First-principles data

Within r2SCAN, ThVB4 (Cmmm) is found to have a G of 192 GPa, a tensile modulus of 442 GPa, a Poisson ratio of 0.15, a theoretical density of 8.19 g/cm^3, a bulk modulus under hydrostatic loading of 210 GPa and a universal elastic anisotropy (AU) of 0.18.
Within r2SCAN, La4CuMn3P3O4Te (P4/nmm) is found to have a G of 37 GPa and a tensile modulus of 97 GPa.
Within r²SCAN+rVV10, AsSeS (P2_1) is found to have a G of 5.0 GPa, a tensile modulus of 13.4 GPa, a Poisson ratio of 0.33, a theoretical density of 3.85 g/cm^3, a bulk modulus under hydrostatic loading of 12.5 GPa and a universal elastic anisotropy (AU) of 1.3.
Within r2SCAN, CoRh5Al4 (P4/mmm) is found to have a G of 113 GPa, a tensile modulus of 289 GPa, a Poisson ratio of 0.27, a theoretical density of 8.61 g/cm^3, a bulk modulus under hydrostatic loading of 214 GPa and a universal elastic anisotropy (AU) of 0.08.